Simulation summary

According to HSE06+D3, As2SSe2 [R-3m] has a volume of 21.9 Å³/atom.
At the r²SCAN level, AlAgFr2F6 [Fm-3m] shows an electrons per atom (filled shells, Ag 4d) of 10, a band centre from the valence band top (filled shells, Ag 4d) of -0.52 eV, an electrons per atom (filled shells, Al 3p) of 0.5, a band centre from the valence band top (filled shells, Al 3p) of -4.14 eV, an electrons per atom (filled shells, F 2p) of 5.7 and a band centre from the valence band top (filled shells, F 2p) of -2.45 eV.